DFT results

According to r2SCAN+U, MoTl3F7 in Cm, no. 8 has an electron density of states mass of 0.97 m_e, an effective density of conduction states at 300 K of 2.4e+19 per cm³, a distance to the next conduction band of its spin of 1.03 eV, a distance to the conduction bottom of the other spin of 0.29 eV, a hole mass of 2.8 m_e and a hole density of states mass of 1.9 m_e. According to r2SCAN, ZnCuIrMg in Pmmm, no. 47 has a bulk modulus of 149 GPa. At the r2SCAN level, Co5FeTi4 in P4/mmm, no. 123 shows a formation energy of -0.36 eV per atom. At the r2SCAN+U level, FeBiSrO4 in P2_1/m, no. 11 shows a hole mass (along b) of 5.7 m_e and a hole mass (along c) of 14 m_e. According to r2SCAN+rVV10, C19H17NaO19Zn3 in P1, no. 1 has an electron density of states mass of 13 m_e, an effective density of conduction states at 300 K of 1.2e+21 per cm³, a distance to the next conduction band of 0.06 eV, a hole mass of 16 m_e, a hole density of states mass of 11 m_e and an effective density of valence states at 300 K of 9e+20 per cm³. At the r2SCAN level, Pt4KGe4 in I422, no. 97 shows a states at the Fermi level per eV per atom of its element (Pt 5d) of 0.092, a states at the Fermi level per eV per atom of its element (Ge 4s) of 0.010 and a states at the Fermi level per eV per atom of its element (Ge 4p) of 0.17. According to PBEsol, Nb4WCN4 in P-6m2 has an elastic constant C33 of 786.5 GPa, an elastic constant C44 of 199.9 GPa, a Poisson's ratio (Hill average) of 0.237, a longitudinal speed of sound in a polycrystal of 8.026 km/s, a transverse speed of sound in a polycrystal of 4.711 km/s and an elastic Debye temperature of 707.0 K. According to r2SCAN, the (101) face of nisbite (NiSb2) (Sb-terminated, with Ni beneath) has a surface energy of 0.62 J/m².